DFT results

At the DFT (r2SCAN) level, YCo2 in P6/mmm shows a maximum sphere-projected spin moment of 1.65 Bohr magnetons.